Calculated properties

| formula | space group | functional | m_orb(Ti) for M ∥ a [μ_B] |
|---|---|---|---|
| Al2CuPt2CoTi2 | No. 115 | r2SCAN + spin-orbit coupling | 0.010 |